| compound | space group | functional | magnetic moment per formula unit [μB] |
|---|---|---|---|
| CeLa3O4Cl4 | P4mm | r2SCAN+D3 | 0.00 |
| RuTe2 | Pa-3 | r²SCAN | 0.00 |